elpasolite Cs₂NaScF₆ [No. 225]
functional: DFT (r2SCAN)
occupied Cs p-band center: -3.97 eV